DFT results

crystal; symmetry; functional; energy above hull (E_hull) [meV per atom]; cohesive energy Ec [eV atom⁻¹]; density of states at the Fermi level [per eV per atom]; γ_bare [mJ/(mol K²)]; crystal density [g/cm3]; energy of formation including the spin-orbit interaction [eV atom⁻¹]
Rh₄Pt₃; Imm2; r2SCAN; 11; 5.56; 1.49; 24.57; 16.42; -0.020
La₈SnBi₄Te₃; R3̄m; r²SCAN+rVV10; 7; 4.93; 0.33; 12.3; 7.19; -1.485